According to DFT (PBEsol), Nb3Pt2 (space group I4/mmm, #139) has a volume of the conventional unit cell (Z = 2) of 162.6 Å³ and a volume per atom of 16.26 Å³.

At the SevenNet-l3i5 (machine-learned potential) level, LaAl2Ge2 (space group P-3m1) shows a unit cell volume of 114.2 Å³ and a number of atoms in the cell of 5.

According to HSE06 hybrid DFT, BaMgAg2V2O8 (space group P-3) has a unit cell volume (14 atoms) of 191.6 Å³.

At the r2SCAN meta-GGA level, Ba4SnBr10 (space group I4/m, #87) shows a conventional cell volume of 1111 Å³, a number of formula units Z of 2 and a volume per atom of 37.02 Å³.

According to r2SCAN meta-GGA, Au4Ag4GaSn (space group C2, #5) has a unit-cell volume of 358.5 Å³ and a number of formula units Z of 2.

According to MS-B86bl, CdTi2Mo (space group P4/mmm, #123) has a unit cell volume of 69.19 Å³ and a number of atoms in the cell of 4.

According to DFT (PBE), Mg2CdZn3O6 (space group P31m, #157) has a unit cell volume (12 atoms) of 155.1 Å³ and a volume per atom of 12.93 Å³.

At the r2SCAN meta-GGA level, SrGePN3 (space group P21/c, #14) shows a unit cell volume (Z = 4) of 335.0 Å³.

According to DFT (PBEsol), CaMg6Y (space group P4/mmm, #123) has a cell volume of 204.8 Å³ and a number of atoms in the cell of 8.

According to DFT (PBEsol), rock-salt ZnTe has a volume of the unit cell (Z = 4) of 181.4 Å³.

According to DFT (PBEsol), La3As2Se (space group Immm, #71) has a unit-cell volume (12 atoms) of 337.4 Å³.

According to PBEsol+D3(BJ), In2AlGaSSe3 (space group Pm) has a unit-cell volume (8 atoms) of 199.5 Å³.

According to r2SCAN meta-GGA, Zn2SbTi3O8 (space group R-3m, #166) has a volume of the unit cell (hexagonal axes) of 482.9 Å³ and a number of atoms in the cell of 42.

According to r2SCAN+D3(BJ), ZrMo2Se8 (space group C2/m) has a unit cell volume of 559.6 Å³, a number of formula units Z of 2 and a volume per atom of 25.44 Å³.

At the r2SCAN meta-GGA level, Ba2AlSi3 (space group P6/mmm, #191) shows a unit cell volume (Z = 2) of 315.2 Å³.

At the r2SCAN meta-GGA level, YAg6Zn6 (space group Immm, #71) shows a cell volume (26 atoms) of 431.1 Å³.

At the HSE03 level, Na3VTe4 (space group I-43m, #217) shows a unit cell volume of 495.8 Å³ and a number of formula units Z of 2.

At the r2SCAN meta-GGA level, Li2BrI (space group P4/mmm, #123) shows a volume of the unit cell of 95.48 Å³ and a number of atoms in the cell of 4.

According to SevenNet-0 (machine-learned potential), CdMnSe2 (space group I41/amd, #141) has a cell volume V of 702.3 Å³ and a number of formula units Z of 8.

At the SCAN level, zinc-blende AlSb shows a volume of the unit cell of 235.2 Å³ and a number of formula units Z of 4.

According to r2SCAN+rVV10, BaMnO2 (space group Cmcm) has a unit-cell volume (32 atoms) of 494.1 Å³ and a volume per atom of 15.44 Å³.

At the r2SCAN+D3(BJ) level, BaSnO2S (space group P4/mmm, #123) shows a conventional cell volume (5 atoms) of 88.25 Å³.

According to r2SCAN meta-GGA, BaSbTe3 (space group P21/c, #14) has a cell volume V of 742.4 Å³ and a number of formula units Z of 4.

At the DFT (PBEsol) level, ZrMoGeSi3 (space group Amm2) shows a cell volume of 180.8 Å³, a number of formula units Z of 2 and a volume per atom of 15.07 Å³.